First-principles data

With r2SCAN+rVV10, we obtain for Ni₂In₃ (101̄0) [P3̄m1] on beryllium silicon nitride (010) [Pna2₁] a minimum distance across the interface d_min of 1.91 angstrom and an interfacial dipole shift of -0.537 eV.
With HSE06 hybrid DFT, we obtain for trigonal Sr₂Zn₂O₂TeSe [P3m1] a theoretical minimum direct band gap of 1.94 eV, a theoretical band-gap energy (incl. SOC) of 1.63 eV and a theoretical lowest direct energy gap with spin–orbit effects of 1.63 eV.
With r2SCAN meta-GGA, we obtain for orthorhombic intermetallic Li₆Sr₃Pb₅ [Immm] a N_4d(E_F) of Sr in states/(eV·Sr atom) of 0.32, a N_6s(E_F) of Pb in states/(eV·Pb atom) of 0.020 and a N_6p(E_F) of Pb in states/(eV·Pb atom) of 0.63.
With r2SCAN+U, we obtain for the (001) surface of Ba2CoO4 [Pnma] (ending in Ba over 2 O) a sphere-integrated magnetic moment of the topmost oxygen atoms of 0.41 μ_B and a sphere-integrated magnetic moment of the topmost cobalt atoms of 2.92 μ_B.
With r2SCAN meta-GGA, we obtain for trigonal ScZrCSe [P3̄m1] an ε_2 at 0.5 eV excluding the intraband (Drude) term of 38, an ε_2 at 0.75 eV excluding the intraband (Drude) term of 23, an ε_2 at 1 eV excluding the intraband (Drude) term of 7.4, an ε_2 at 1.25 eV excluding the intraband (Drude) term of 7.7, an ε_2 at 1.5 eV excluding the intraband (Drude) term of 7.0 and an ε_2 at 2 eV excluding the intraband (Drude) term of 9.4.
With r2SCAN meta-GGA, we obtain for Mo2NiP [C2/m] a density of 8.97 g/cm3, a ΔE vs. competing phases of 19 meV per atom, a cohesion energy of 5.24 eV atom⁻¹ and a DOS(E_F) of 0.61 per eV per atom.
Calculations on N substituting for O (site 5 of 6) in CdZn5O6 [Cm] (8.33% N) with r2SCAN meta-GGA yield a total spin magnetic moment of the cell of 1 μ_B and a maximum local spin moment of 0.511 μ_B.
Experiment gives K2LiBO3 (C2) a density of 2.42 g/cm³ (single crystal, directly measured density). Calculations on K2LiBO3 [C2] with r2SCAN meta-GGA yield an energy above the hull (EAH) of 0.0 meV per atom, a cohesion energy of 4.80 eV atom⁻¹ and a density of 2.53 g/cm3.
With HSE06 hybrid DFT, we obtain for tetragonal palladium silver telluride Pd₅Ag₂Te [I4mm] (uniaxially strained by -1.2% along [001]) a cell volume per atom of 16.6 Å³ per atom.
With r2SCAN+rVV10, we obtain for titanium (101̄1) [P6₃/mmc] on barium titanate (100) [P4mm] a minimum distance across the interface d_min of 2.00 angstrom and an interfacial dipole shift of -0.30 eV.
Calculations on C12H24Br2FeN24O6 [P-1] with r2SCAN+rVV10 yield a m*_h (11° off [110]) of 7.0 m_e and a m*_h (10° off [11̄0]) of 43 m_e.
With r2SCAN meta-GGA, we obtain for tetragonal intermetallic Au₄Al₃ [I4/mmm] a density of 12.54 g/cm3, a ΔE vs. competing phases of 21 meV per atom, a cohesion energy of 3.83 eV atom⁻¹ and a DOS(E_F) of 0.14 per eV per atom.
Calculations on F on O's site next to a vacancy of O in MgO [Fm-3m] with HSE06 hybrid DFT (remark: shallow levels aren't counted) yield a highest stable charge state q_max of 3 e and a q_min (most negative stable charge) of 1 e.
With r2SCAN+rVV10 with HSE06 band edges, we obtain for P4/mbm Nb3Si2(110) on Fm-3m CaO(100), fit 2 (remark: this method failed a lab check: a barrier's change between two metals on one substrate) a Φ_Bn of 1.52 eV and a Φ_Bp of 3.79 eV.
Calculations on orthorhombic intermetallic Sc₅Rh₂Au [Fmmm] with r2SCAN+SOC yield a DOS near E_F (about ±0.4 eV) of 0.837 states/eV per atom.
Calculations on GdBi31O16Se32 [P1] with r2SCAN+rVV10 yield a cell volume per atom of 24.2 Å³ per atom.
With r2SCAN meta-GGA, we obtain for orthorhombic intermetallic TaMnCoIr [Pmmm] a C_abs/V of a small sphere in water (400–700 nm) of 8.7 μm²/μm³ and a C_abs/V of a small sphere in water (700–1350 nm) of 4.8 μm²/μm³.
With HSE06 hybrid DFT, we obtain for tetragonal silver mercury aluminum sulfide AgHg₂AlS₄ [I4̄2m] a heat of formation of -0.57 eV atom⁻¹.
Calculations on monoclinic titanium vanadium oxide TiVO₄ [P2₁/c] with r2SCAN+U yield a m* of holes at 3° from the c-axis of 4.2 m_e, a hole mass along the b-axis of 5.7 m_e and a hole effective mass m_h* at 3° from the (100) normal of 40 m_e.
Calculations on monoclinic Zn₂Sn₂SbAs₃ [C2] with r2SCAN+rVV10 yield a heat of formation of -0.19 eV atom⁻¹.
With r2SCAN+rVV10, we obtain for monoclinic rubidium calcium mercury bromide RbCaHgBr₅ [C2/c] a NN Hg–Br separation of 2.62 angstrom, a NN Ca–Br separation of 2.78 angstrom and a NN Rb–Br separation of 3.37 angstrom.
With r2SCAN meta-GGA, we obtain for Pt₃Cu on amorphous zirconia (remark: a learned potential made the glass; this method failed a lab check: effective work function on HfO₂) an effective work function of the metal on the dielectric of 4.94 eV.
With HSE06 hybrid DFT, we obtain for tetragonal Mg₂TeSO₈ [P4̄m2] (remark: doubtful) a directional harmonic mean hole mass ⟨1/m_h*⟩⁻¹ of 3.466 m_e.
With r2SCAN+U, we obtain for tetragonal rubidium iron fluoride RbFeF₄ [P4/mmm] an electric field gradient V_zz at Rb of 1.72 ×10²¹ V/m², a quadrupole asymmetry parameter for rubidium of 0.00, a magnitude of the Rb quadrupole coupling constant of 5.55 MHz, a maximum rubidium nuclear quadrupole resonance (NQR) frequency of 2.77 MHz, an electric field gradient V_zz at Fe of -6.33 ×10²¹ V/m² and a quadrupole asymmetry parameter for iron of 0.00.